Calculated properties

* TaIr [P4/mmm]: PBEsol θD from elastic constants 329.1 K
* I-42d CuAlSe2(103) on I-42d CuInS2(103), fit 4: r2SCAN+rVV10 with HSE06 band edges (remark: not checked against measurements) valence-band offset (CuAlSe2 minus CuInS2) 0.01 eV, conduction-band offset (CuAlSe2 minus CuInS2) 1.13 eV
* Fr2RbScBr6 [Fm-3m]: r2SCAN+rVV10 number of 4p electrons per rubidium atom in filled states 6.0, mean energy of the filled rubidium 4p states measured from the valence band edge -8.93 eV, number of 3d electrons per scandium atom in filled states 1.5, number of 4p electrons per bromine atom in filled states 5.6, mean energy of the filled bromine 4p states measured from the valence band edge -1.07 eV
* Bi3InO6 [R-3], interstitial Fe: r2SCAN, against HSE06's band edges donor depth below Ec 0.99 eV, acceptor ionization energy ΔEA from the valence band edge 2.66 eV, deepest defect energy level (above the VBM or below the CBM, whichever is closer) 1.48 eV